1. monoclinic Cs2Hg2P2Se6 (space group C2/m): r2SCAN+rVV10 V_zz(Cs) 2.95 ×10²¹ V/m², asymmetry parameter η of the Cs EFG tensor 0.45, magnitude of C_Q(Cs) 0.244 MHz, maximum cesium nuclear quadrupole resonance (NQR) frequency 0.051 MHz, V_zz(P) -1.65 ×10²¹ V/m², asymmetry parameter η of the P EFG tensor 0.11
2. Ac2ScVO6 (space group P21/c): r2SCAN+U V_zz(V) -7.81 ×10²¹ V/m², asymmetry parameter η of the V EFG tensor 0.32, magnitude of C_Q(V) 9.82 MHz, maximum vanadium nuclear quadrupole resonance (NQR) frequency 2.08 MHz
3. La2Ni4PtGe3 (space group P-4m2): DFT-r2SCAN V_zz(La) 1.66 ×10²¹ V/m², asymmetry parameter η of the La EFG tensor 0.70, magnitude of C_Q(La) 8.29 MHz, maximum lanthanum nuclear quadrupole resonance (NQR) frequency 1.68 MHz
4. Y3Zn2In4 (space group C2/m): DFT-r2SCAN V_zz(Zn) 4.25 ×10²¹ V/m², asymmetry parameter η of the Zn EFG tensor 0.04, magnitude of C_Q(Zn) 12.5 MHz, maximum zinc nuclear quadrupole resonance (NQR) frequency 3.76 MHz
5. monoclinic KAgMn2Br6 (potassium silver manganese bromide) (space group C2/c): r2SCAN+U+rVV10 V_zz(K) -1.16 ×10²¹ V/m², asymmetry parameter η of the K EFG tensor 0.36, magnitude of C_Q(K) 1.70 MHz, maximum potassium nuclear quadrupole resonance (NQR) frequency 0.865 MHz, V_zz(Ag) -9.37 ×10²¹ V/m², asymmetry parameter η of the Ag EFG tensor 0.15
6. hexagonal FrHg3F9 (francium mercury fluoride) (space group P6/mmm): DFT-r2SCAN V_zz(Fr) 7.83 ×10²¹ V/m², asymmetry parameter η of the Fr EFG tensor 0.00
7. monoclinic Sr2VF7 (strontium vanadium fluoride) (space group P21/c): r2SCAN+U V_zz(V) -4.43 ×10²¹ V/m², asymmetry parameter η of the V EFG tensor 0.78, magnitude of C_Q(V) 5.56 MHz, maximum vanadium nuclear quadrupole resonance (NQR) frequency 1.12 MHz
8. monoclinic Sr6Ag2N (strontium silver nitride) (space group P21/c): DFT-r2SCAN V_zz(Ag) 4.51 ×10²¹ V/m², asymmetry parameter η of the Ag EFG tensor 0.34, V_zz(N) 0.61 ×10²¹ V/m², asymmetry parameter η of the N EFG tensor 0.92, magnitude of C_Q(N) 0.302 MHz, maximum nitrogen nuclear quadrupole resonance (NQR) frequency 0.295 MHz
9. tetragonal Ce-Ru-Zn compound Ce2RuZn4 (space group P4/nmm): DFT-r2SCAN V_zz(Ru) 21.4 ×10²¹ V/m², asymmetry parameter η of the Ru EFG tensor 0.01, magnitude of C_Q(Ru) 239 MHz, maximum ruthenium nuclear quadrupole resonance (NQR) frequency 71.6 MHz, V_zz(Zn) 3.92 ×10²¹ V/m², asymmetry parameter η of the Zn EFG tensor 0.60
10. RbAgSbCl6 (space group P312): r2SCAN+rVV10 V_zz(Sb) -0.197 ×10²¹ V/m², asymmetry parameter η of the Sb EFG tensor 0.00, magnitude of C_Q(Sb) 2.58 MHz, maximum antimony nuclear quadrupole resonance (NQR) frequency 0.775 MHz, V_zz(Cl) 16.7 ×10²¹ V/m², asymmetry parameter η of the Cl EFG tensor 0.32
11. trigonal Cs3Ca2PbI9 (cesium calcium lead iodide) (space group P-3m1): r2SCAN+rVV10 V_zz(Ca) 0.029 ×10²¹ V/m², asymmetry parameter η of the Ca EFG tensor 0.00, magnitude of C_Q(Ca) 0.029 MHz, maximum calcium nuclear quadrupole resonance (NQR) frequency 0.006 MHz, V_zz(Pb) -0.23 ×10²¹ V/m², asymmetry parameter η of the Pb EFG tensor 0.00
12. YAcPuO6 (space group P-31c): r2SCAN+U V_zz(Y) 7.29 ×10²¹ V/m², asymmetry parameter η of the Y EFG tensor 0.00, V_zz(Ac) 2.51 ×10²¹ V/m², asymmetry parameter η of the Ac EFG tensor 0.00, V_zz(O) 3.55 ×10²¹ V/m², asymmetry parameter η of the O EFG tensor 0.38
13. monoclinic Sr-Rh-Ag compound Sr4RhAg2 (space group C2/m): DFT-r2SCAN V_zz(Rh) -3.74 ×10²¹ V/m², asymmetry parameter η of the Rh EFG tensor 0.02, V_zz(Ag) 4.48 ×10²¹ V/m², asymmetry parameter η of the Ag EFG tensor 0.07
14. tetragonal Ca2MgSi2 (calcium magnesium silicide) (space group P4/mbm): DFT-r2SCAN V_zz(Si) -2.21 ×10²¹ V/m², asymmetry parameter η of the Si EFG tensor 0.24
15. tetragonal La2Rh3GeSi4 (space group P-4m2): DFT-r2SCAN V_zz(La) -5.65 ×10²¹ V/m², asymmetry parameter η of the La EFG tensor 0.83, magnitude of C_Q(La) 28.2 MHz, maximum lanthanum nuclear quadrupole resonance (NQR) frequency 5.59 MHz, V_zz(Ge) -13.0 ×10²¹ V/m², asymmetry parameter η of the Ge EFG tensor 0.00
16. rhombohedral HfTi2C (hafnium titanium carbide) (space group R-3m): DFT-r2SCAN V_zz(Hf) -6.80 ×10²¹ V/m², asymmetry parameter η of the Hf EFG tensor 0.00, magnitude of C_Q(Hf) 554 MHz, maximum hafnium nuclear quadrupole resonance (NQR) frequency 119 MHz, V_zz(Ti) 0.24 ×10²¹ V/m², asymmetry parameter η of the Ti EFG tensor 0.00
17. orthorhombic Mg6ZnFeO8 (magnesium zinc iron oxide) (space group Cmmm): r2SCAN+U V_zz(Zn) -0.88 ×10²¹ V/m², asymmetry parameter η of the Zn EFG tensor 0.05, magnitude of C_Q(Zn) 2.59 MHz, maximum zinc nuclear quadrupole resonance (NQR) frequency 0.776 MHz, V_zz(Fe) 19.8 ×10²¹ V/m², asymmetry parameter η of the Fe EFG tensor 0.11
18. hexagonal ordered W0.5Mo0.5NiP2 (space group P-6m2): DFT-r2SCAN V_zz(W) -10.1 ×10²¹ V/m², asymmetry parameter η of the W EFG tensor 0.00, V_zz(Mo) -1.87 ×10²¹ V/m², asymmetry parameter η of the Mo EFG tensor 0.00, magnitude of C_Q(Mo) 0.993 MHz, maximum molybdenum nuclear quadrupole resonance (NQR) frequency 0.298 MHz
19. orthorhombic PoO(SeO3) (space group Ima2): DFT-r2SCAN V_zz(Po) -58.1 ×10²¹ V/m², asymmetry parameter η of the Po EFG tensor 0.36, V_zz(Se) -36.0 ×10²¹ V/m², asymmetry parameter η of the Se EFG tensor 0.05
20. Ti2InC (space group R3m): DFT-r2SCAN V_zz(In) -22.5 ×10²¹ V/m², asymmetry parameter η of the In EFG tensor 0.00, magnitude of C_Q(In) 421 MHz, maximum indium nuclear quadrupole resonance (NQR) frequency 70.1 MHz, V_zz(C) 0.31 ×10²¹ V/m², asymmetry parameter η of the C EFG tensor 0.00
21. orthorhombic Ba-La-Pt compound BaLaPt10 (space group Pmmm): DFT-r2SCAN V_zz(Ba) 11.2 ×10²¹ V/m², asymmetry parameter η of the Ba EFG tensor 0.02, magnitude of C_Q(Ba) 64.0 MHz, maximum barium nuclear quadrupole resonance (NQR) frequency 32.0 MHz, V_zz(La) 13.8 ×10²¹ V/m², asymmetry parameter η of the La EFG tensor 0.09
22. monoclinic SiC3H9Cl (space group P21/m): r2SCAN+rVV10 V_zz(Si) 9.17 ×10²¹ V/m², asymmetry parameter η of the Si EFG tensor 0.01, V_zz(Cl) 16.7 ×10²¹ V/m², asymmetry parameter η of the Cl EFG tensor 0.01, magnitude of C_Q(Cl) 33.0 MHz, maximum chlorine nuclear quadrupole resonance (NQR) frequency 16.5 MHz
23. cubic Ba2GaNbO6 (barium gallium niobium oxide) (space group Fm-3m): DFT-r2SCAN V_zz(Ba) 0.00 ×10²¹ V/m², V_zz(Ga) 0.00 ×10²¹ V/m², V_zz(Nb) 0.00 ×10²¹ V/m², V_zz(O) 4.62 ×10²¹ V/m², asymmetry parameter η of the O EFG tensor 0.00, magnitude of C_Q(O) 2.86 MHz
24. orthorhombic CuNiPt2O6 (copper nickel platinum oxide) (space group Cmmm): r2SCAN+U V_zz(Cu) -21.3 ×10²¹ V/m², asymmetry parameter η of the Cu EFG tensor 0.02, magnitude of C_Q(Cu) 113 MHz, maximum copper nuclear quadrupole resonance (NQR) frequency 56.6 MHz, V_zz(Ni) -17.3 ×10²¹ V/m², asymmetry parameter η of the Ni EFG tensor 0.01